Computed values

crystal  symmetry  method  remark  result
MoMn3AlAs4  #36  r2SCAN+rVV10  the magnetic order is undecided  net magnetic moment 0.00 μB per formula unit
Sc3MnAl3Si2  #189  HSE06  not the ground state  magnetic moment 2.79 μB per formula unit
Fe3Ni2  I4/mmm  HSE06  -  magnetic moment 10.65 μB per formula unit
Ca4GdO(BO3)3  #8  HSEsol  in its own antiferromagnetic order  net moment 0.00 μB/formula unit
In11Ta4F24  #2  r2SCAN+rVV10  -  magnetic moment per formula unit 0.00 μB
Heusler Cu2HfAl  -  r2SCAN  -  M_tot 0.00 μB per formula unit
Co2B  #140  r2SCAN  -  magnetic moment 2.63 μB/formula unit
HfZrCoIr  #216  r2SCAN  -  magnetic moment 1.75 μB per formula unit
famatinite-type Ga3AlAs4  -  r2SCAN+rVV10  -  total magnetic moment per formula unit 0.00 μB
Cs3K3MnO4  #186  PBE+U  another spin order may be lower  magnetic moment 5.00 μB per formula unit
Ta3Cd2C2  #166  r2SCAN  -  total spin moment 0.00 μB/formula unit
NiPtS2  #53  r2SCAN+rVV10  -  magnetic moment per formula unit 0.00 μB
HgCd4Te5  #160  HSE06+D3  -  magnetic moment per formula unit 0.00 μB
TmAgSe2  #113  HSE12  other calculations of this phase find no net moment  total spin moment 2.0 μB/formula unit
CuCoF6  #14  r2SCAN  -  total spin moment 0.00 μB/formula unit
LaSbS3  #14  r2SCAN+rVV10  -  net magnetic moment 0.00 μB per formula unit